[r2SCAN+U] Ba2CrTaO6 (Fm-3m): energy above the ground-state hull = 0.0 meV atom⁻¹, volumetric mass density = 7.65 g/cm3, ΔEf with SOC = -3.175 eV atom⁻¹
[r2SCAN+U] NaUVO5 (C2/c): energy above the ground-state hull = 57 meV atom⁻¹, volumetric mass density = 5.48 g/cm3
[r2SCAN+rVV10] RbCoOSe (P21): energy above the ground-state hull = 209 meV atom⁻¹, cohesive energy = 3.84 eV atom⁻¹, volumetric mass density = 4.16 g/cm3
[r2SCAN+U] Li2Cu2IrO6 (C2/m): energy above the ground-state hull = 45 meV atom⁻¹, volumetric mass density = 6.27 g/cm3, ΔEf with SOC = -1.210 eV atom⁻¹
[r2SCAN] Na3LiTi2Se6 (C2/m): energy above the ground-state hull = 0.0 meV atom⁻¹, cohesive energy = 3.80 eV atom⁻¹, volumetric mass density = 4.14 g/cm3
[r2SCAN] CaEuH2Br2 (P4mm): energy above the ground-state hull = 11 meV atom⁻¹, cohesive energy = 3.47 eV atom⁻¹, volumetric mass density = 4.81 g/cm3
[r2SCAN+rVV10] Ba2ZnS3 (Pnma): energy above the ground-state hull = 0.0 meV atom⁻¹, cohesive energy = 4.54 eV atom⁻¹, volumetric mass density = 4.58 g/cm3; vs measured: density 4.52 g/cm³ (orthorhombic, calculated from lattice parameters)
[r2SCAN+U+rVV10] Cs2TlTiBr6 (P-1): energy above the ground-state hull = 28 meV atom⁻¹, volumetric mass density = 4.55 g/cm3, ΔEf with SOC = -1.595 eV atom⁻¹
[r2SCAN+rVV10] CaIn2SnBr6 (R3): energy above the ground-state hull = 60 meV atom⁻¹, cohesive energy = 3.17 eV atom⁻¹, volumetric mass density = 4.13 g/cm3, ΔEf with SOC = -1.173 eV atom⁻¹
[r2SCAN] CuCo3(PO4)4 (Pm): energy above the ground-state hull = 57 meV atom⁻¹, cohesive energy = 4.98 eV atom⁻¹, volumetric mass density = 3.79 g/cm3
[r2SCAN+U] NaBaCrF6 (P312): energy above the ground-state hull = 29 meV atom⁻¹, volumetric mass density = 3.73 g/cm3
[r2SCAN] K2Bi2O5 (P1): energy above the ground-state hull = 44 meV atom⁻¹, cohesive energy = 3.61 eV atom⁻¹, volumetric mass density = 5.44 g/cm3, ΔEf with SOC = -1.246 eV atom⁻¹
[r2SCAN+rVV10] C9H5ClN2O2 (P-1): energy above the ground-state hull = 359 meV atom⁻¹, cohesive energy = 5.26 eV atom⁻¹, volumetric mass density = 1.79 g/cm3
[r2SCAN+rVV10] AgB4O6F (C2): energy above the ground-state hull = 15 meV atom⁻¹, cohesive energy = 6.22 eV atom⁻¹, volumetric mass density = 3.32 g/cm3
[r2SCAN+rVV10] Rb2CeI4Cl2 (C2/m): energy above the ground-state hull = 59 meV atom⁻¹, cohesive energy = 3.39 eV atom⁻¹, volumetric mass density = 4.20 g/cm3, ΔEf with SOC = -1.787 eV atom⁻¹
[r2SCAN] Na3SiS3 (P21/c): energy above the ground-state hull = 0.0 meV atom⁻¹, cohesive energy = 3.63 eV atom⁻¹, volumetric mass density = 2.12 g/cm3
[r2SCAN+rVV10] Cs2ZnTeS (P21/m): energy above the ground-state hull = 78 meV atom⁻¹, cohesive energy = 2.87 eV atom⁻¹, volumetric mass density = 4.13 g/cm3, ΔEf with SOC = -1.105 eV atom⁻¹
[r2SCAN+U] Mn2O3Br (Pnma): energy above the ground-state hull = 155 meV atom⁻¹, volumetric mass density = 4.80 g/cm3
[r2SCAN+rVV10] C4H8Cl4N3O2P3 (Cc): energy above the ground-state hull = 176 meV atom⁻¹, cohesive energy = 4.13 eV atom⁻¹, volumetric mass density = 1.91 g/cm3
[r2SCAN] potassium nitrite (Cm): energy above the ground-state hull = 16 meV atom⁻¹, cohesive energy = 3.81 eV atom⁻¹, volumetric mass density = 1.95 g/cm3; vs measured: density 1.915 g/cm³ (monoclinic)
[r2SCAN] KAg2PS4 (I-42m): energy above the ground-state hull = 0.0 meV atom⁻¹, cohesive energy = 3.32 eV atom⁻¹, volumetric mass density = 3.79 g/cm3
[r2SCAN+rVV10] LaHBr2 (P63/mmc): energy above the ground-state hull = 0.0 meV atom⁻¹, cohesive energy = 4.22 eV atom⁻¹, volumetric mass density = 4.91 g/cm3
[r2SCAN+rVV10] TaO2Br (Cmcm): energy above the ground-state hull = 0.0 meV atom⁻¹, cohesive energy = 6.41 eV atom⁻¹, volumetric mass density = 7.11 g/cm3, ΔEf with SOC = -2.524 eV atom⁻¹
[r2SCAN+rVV10] FrScPo2 (P63/mmc): energy above the ground-state hull = 0.0 meV atom⁻¹, volumetric mass density = 7.34 g/cm3, ΔEf with SOC = -1.086 eV atom⁻¹
[r2SCAN+rVV10] Cs2GaAlSe4 (C2): energy above the ground-state hull = 14 meV atom⁻¹, cohesive energy = 3.66 eV atom⁻¹, volumetric mass density = 4.23 g/cm3
[r2SCAN+rVV10] GdAg3Cl6 (C2): energy above the ground-state hull = 42 meV atom⁻¹, cohesive energy = 3.60 eV atom⁻¹, volumetric mass density = 4.69 g/cm3
[r2SCAN+rVV10] Rb3CeY3Se8 (R-3m): energy above the ground-state hull = 26 meV atom⁻¹, cohesive energy = 4.76 eV atom⁻¹, volumetric mass density = 4.46 g/cm3
[r2SCAN+U] K2LiFeCl6 (Fm-3m): energy above the ground-state hull = 9 meV atom⁻¹, volumetric mass density = 2.46 g/cm3
[r2SCAN] NaInSiF6 (P312): energy above the ground-state hull = 35 meV atom⁻¹, cohesive energy = 4.51 eV atom⁻¹, volumetric mass density = 3.20 g/cm3
[r2SCAN+U] Be3Mn4Si3O12Te (P-43n): energy above the ground-state hull = 0.0 meV atom⁻¹, volumetric mass density = 3.60 g/cm3, ΔEf with SOC = -2.651 eV atom⁻¹
[r2SCAN] strontium pyroantimonate weberite: energy above the ground-state hull = 0.0 meV atom⁻¹, cohesive energy = 4.93 eV atom⁻¹, volumetric mass density = 5.87 g/cm3, ΔEf with SOC = -2.327 eV atom⁻¹
[r2SCAN+rVV10] Na3SrEu2BiSb2 (Amm2): energy above the ground-state hull = 3 meV atom⁻¹, cohesive energy = 2.99 eV atom⁻¹, volumetric mass density = 5.44 g/cm3, ΔEf with SOC = -0.950 eV atom⁻¹